Computed values

| formula | space group | case | functional | thermopower at 300 K for a doping level of 1e+18 cm⁻³ [μV K⁻¹] | thermopower at 300 K for a doping level of 1e+19 cm⁻³ [μV K⁻¹] | thermopower at 300 K for a doping level of 1e+20 cm⁻³ [μV K⁻¹] |
|---|---|---|---|---|---|---|
| InAgGeS4 | No. 82 | electrons in the conduction band | r2SCAN + SOC | -325 | -145 | -40 |